Compound & Space group & Theory & Result & lab value \\
\hline
MnFe2F8 & I-42m & r2SCAN+U & energy above the ground-state hull 31 meV atom⁻¹; mass density 4.23 g/cm³ & - \\
ThCoBi & #216 & r2SCAN & energy above the ground-state hull 61 meV atom⁻¹; cohesion energy 4.76 eV per atom; mass density 11.56 g/cm³; E_form (SOC) -0.413 eV per atom & - \\
SrTeO3·H2O & #14 & r2SCAN+rVV10 & energy above the ground-state hull 0.0 meV atom⁻¹; cohesion energy 4.34 eV per atom; mass density 4.33 g/cm³; E_form (SOC) -1.765 eV per atom & - \\
K3WN3 & #63 & r2SCAN & energy above the ground-state hull 0.0 meV atom⁻¹; cohesion energy 4.14 eV per atom; mass density 4.10 g/cm³; E_form (SOC) -0.580 eV per atom & - \\
C2H3CuN4 & #14 & r2SCAN+rVV10 & energy above the ground-state hull 148 meV atom⁻¹; cohesion energy 4.60 eV per atom; mass density 2.64 g/cm³ & - \\
RbCuTiSeS2 & #11 & r2SCAN & energy above the ground-state hull 21 meV atom⁻¹; cohesion energy 4.21 eV per atom; mass density 4.09 g/cm³ & - \\
whewellite (CaC2O4·H2O) & - & r2SCAN+rVV10 & energy above the ground-state hull 36 meV atom⁻¹; cohesion energy 5.39 eV per atom; mass density 2.28 g/cm³ & density 2.22 g/cm³ (whewellite, X-ray density) \\
Y2NiAlO6 & #14 & r2SCAN+U & energy above the ground-state hull 32 meV atom⁻¹; mass density 5.70 g/cm³ & - \\